[r²SCAN+rVV10 with HSE06 band edges] r-BS [R-3m], P on S's site: E_ZPL (electron capture, initial charge 0) = 2.04 eV, relaxation energy for electron capture in charge state 0 = 0.21 eV, average vibrational quantum for electron capture by a centre of charge 0 = 77 meV, lower bound on the Huang–Rhys factor S for electron capture in charge state 0 = 2.7, classical electron capture barrier ΔE_b (initial charge 0) = 4.03 eV, emission peak energy for radiative electron capture in charge state 0 = 1.84 eV